First-principles data

## V5Cr4Rh (P4/mmm)
r²SCAN results
average QTAIM charge of V: 0.57 e
average QTAIM charge of Cr: -0.41 e
average QTAIM charge of Rh: -1.22 e

## HfZrSnC (#186)
r²SCAN results
average QTAIM charge of Hf: 1.66 e
average QTAIM charge of Zr: 1.58 e
average QTAIM charge of Sn: -1.00 e
average QTAIM charge of C: -2.25 e

## Sc4As3Te (#194)
r²SCAN results
average QTAIM charge of Sc: 1.64 e
average QTAIM charge of As: -1.76 e
average QTAIM charge of Te: -1.30 e

## C6H2Cl4 (#14)
r2SCAN+rVV10 results
average QTAIM charge of C: 0.10 e
average QTAIM charge of H: 0.10 e
average QTAIM charge of Cl: -0.19 e

## YScHf2N4 (#74)
r²SCAN results
average QTAIM charge of Y: 1.81 e
average QTAIM charge of Sc: 1.75 e
average QTAIM charge of Hf: 2.17 e
average QTAIM charge of N: -1.98 e

## Ti3RuIr2 (#123)
r²SCAN results
average QTAIM charge of Ti: 1.51 e
average QTAIM charge of Ru: -1.40 e
average QTAIM charge of Ir: -1.57 e

## Cu2MnI4 (P-42m)
r2SCAN+U+rVV10 results
average QTAIM charge of Cu: 0.38 e
average QTAIM charge of Mn: 1.15 e
average QTAIM charge of I: -0.48 e

## C7H3NO4Pb (#14)
r2SCAN+rVV10 results
average QTAIM charge of Pb: 1.47 e
average QTAIM charge of C: 0.65 e
average QTAIM charge of O: -1.25 e
average QTAIM charge of N: -1.33 e
average QTAIM charge of H: 0.12 e